Compound & Space group & Functional & Result \\
\hline
InSbSe & Pnma & HSEsol & volume of the unit cell 345.5 Å³; number of atoms in the cell 12 \\
tetragonal ordered Ta$_2$Si$_{0.25}$Ge$_{0.75}$ & P422 & PBEsol & conventional cell volume 195.9 Å³; number of atoms in the cell 12 \\
rhombohedral VSn$_2$S$_6$ & R$\bar{3}$ & r2SCAN+rVV10 & volume of the conventional unit cell (hexagonal axes) 579.0 Å³; number of atoms in the cell 27 \\
monoclinic Au$_3$SnP$_7$ & P2$_1$/m & r²SCAN & volume of the conventional unit cell 427.7 Å³; number of atoms in the cell 22 \\
Li2LaIn & Fm-3m & r²SCAN & volume of the conventional unit cell 362.6 Å³; number of formula units Z 4; volume per atom 22.66 Å³ \\
orthorhombic La$_2$Pd$_3$Zn & Fmmm & r²SCAN & volume of the conventional unit cell (Z = 8) 1081 Å³; volume per atom 22.52 Å³ \\
monoclinic CaTi$_3$O$_7$ & P2$_1$/m & r²SCAN & volume of the unit cell (Z = 2) 260.7 Å³ \\
orthorhombic GaAl$_2$N$_3$ & Imm2 & r2SCAN+rVV10 & conventional cell volume 128.4 Å³; number of atoms in the cell 12 \\
tetragonal ordered PbHf$_{0.5}$Zr$_{0.5}$O$_3$ & P4/mmm & SevenNet-0 (machine-learned potential) & unit cell volume 146.3 Å³; number of atoms in the cell 10 \\
cubic BaSrUCoO$_6$ & F$\bar{4}$3m & GAM & cell volume (Z = 4) 592.4 Å³ \\
CdMnAu2 & Fm-3m & SevenNet-l3i5 (machine-learned potential) & unit cell volume 290.1 Å³; number of formula units Z 4 \\
tetragonal W$_2$IrRu & P4/mmm & PET-OMAD-S (machine-learned potential) & conventional cell volume 58.51 Å³; number of atoms in the cell 4 \\
rhombohedral ordered Mg$_{0.4}$Hg$_{0.6}$S$_{0.8}$Te$_{0.2}$ & R3m & HSE06 & conventional cell volume (hexagonal axes, 30 atoms) 799.6 Å³ \\
tetragonal MgTl$_2$SiTe$_4$ & I$\bar{4}$2m & r²SCAN & cell volume (16 atoms) 519.1 Å³ \\
tetragonal HfVSi & P4/nmm & PBEsol & unit-cell volume (6 atoms) 93.90 Å³ \\
CoNi2CuAl4 & Pmmm & r2SCAN+rVV10 & unit cell volume (8 atoms) 94.48 Å³ \\
rhombohedral CuTlO$_2$ & R$\bar{3}$m & PET-MAD-S 1.6 (machine-learned potential) & unit cell volume (hexagonal axes, 12 atoms) 146.6 Å³ \\
orthorhombic TbNiSn & Pnma & r²SCAN & conventional cell volume 243.5 Å³; number of atoms in the cell 12 \\
tetragonal Sc$_6$Co$_3$RuNi$_2$ & I4mm & PBEsol & unit cell volume 360.1 Å³; number of formula units Z 2 \\
tetragonal PtAu$_2$In & I$\bar{4}$m2 & PBEsol & unit-cell volume (Z = 2) 137.0 Å³ \\
Ba2ZnSi2O7 & C2/c & r2SCANh & unit cell volume (48 atoms) 711.4 Å³; volume per atom 14.82 Å³ \\
trigonal ordered Ba$_{0.5}$Sr$_{0.5}$AgP & P$\bar{3}$m1 & r²SCAN & unit cell volume 148.2 Å³; number of atoms in the cell 6 \\
monoclinic Ga$_4$Te$_2$SeS & Cm & r2SCAN+D3(BJ) & volume of the unit cell 428.7 Å³; number of formula units Z 2 \\
SrZrSeO6 & P312 & MACE-MPA-0 (machine-learned potential) & unit cell volume 131.1 Å³; number of atoms in the cell 9 \\
orthorhombic lanthanum polyphosphate & C222$_1$ & r²SCAN & unit cell volume (Z = 4) 729.0 Å³; volume per atom 14.02 Å³ \\
rhombohedral TlSmTe$_2$ & R$\bar{3}$m & r2SCAN+rVV10 & conventional cell volume (hexagonal axes) 420.7 Å³; number of formula units Z 3; volume per atom 35.06 Å³ \\
monoclinic TlAgHgSe$_3$ & Cm & r2SCAN+rVV10 & unit cell volume 346.0 Å³; number of formula units Z 2 \\
MgZrPdAg & F-43m & r²SCAN & volume of the unit cell (16 atoms) 290.0 Å³ \\
rock salt scandium monophosphide & Fm$\bar{3}$m & SevenNet-l3i5 (machine-learned potential) & unit cell volume 150.3 Å³; number of formula units Z 4 \\
rhombohedral In$_2$B$_3$AsBi$_4$ & R3m & LDA & cell volume (hexagonal axes, Z = 3) 696.9 Å³ \\
ilmenite-type zinc tin trioxide & - & MACE-MPA-0 (machine-learned potential) & cell volume V (hexagonal axes) 356.7 Å³; number of formula units Z 6 \\
monoclinic ordered ZnSnS$_{1.5}$Se$_{0.5}$ & Cm & PBEsol & unit cell volume (16 atoms) 354.2 Å³ \\